First-principles data

* magnesium hexafluorotitanate [No. 12]: WC unit cell volume (Z = 2) 220.2 Å³
* Ni3Ga4Al3 [No. 229]: r²SCAN volume of the conventional unit cell (Z = 4) 573.2 Å³
* K2SrBr2Cl2 [C2/m]: r²SCAN+rVV10 unit cell volume (Z = 2) 439.0 Å³, volume per atom 31.36 Å³
* NiAl5 [P2/m]: PBEsol unit cell volume (6 atoms) 87.87 Å³
* CoNiAgIr [No. 25]: HSE06 volume of the unit cell (Z = 1) 57.46 Å³, volume per atom 14.36 Å³
* Sc2FeRh4AlB2 [No. 127]: r²SCAN volume of the unit cell (20 atoms) 251.4 Å³, volume per atom 12.57 Å³
* Cs2SeF2BrCl3 [No. 42]: PET-MAD-S 1.6 (machine-learned potential) volume of the unit cell (Z = 4) 1068 Å³
* PdRu2O6 [No. 150]: r²SCAN cell volume V 280.3 Å³, number of atoms in the cell 27, volume per atom 10.38 Å³
* NbTaInC [P-3m1]: PBEsol conventional cell volume 123.0 Å³, number of formula units Z 2, volume per atom 15.38 Å³
* MgW6O12 [No. 148]: r²SCANh cell volume V (hexagonal axes, Z = 3) 676.0 Å³
* Ag2AuSn4 [No. 12]: PBEsol volume of the unit cell (Z = 2) 328.8 Å³
* Ti3CN2 [No. 63]: PBEsol volume of the unit cell 228.5 Å³, number of formula units Z 4
* ReNi4 [No. 87]: PBE conventional cell volume (10 atoms) 115.0 Å³
* vacancy-ordered double perovskite cesium hexabromoplatinate: PBEsol+U cell volume (36 atoms) 1196 Å³
* CaNi4Ge2 [No. 136]: r²SCAN unit cell volume 195.3 Å³, number of atoms in the cell 14
* PdAuIn4 [No. 123]: PET-OMat-S (machine-learned potential) cell volume (Z = 1) 141.5 Å³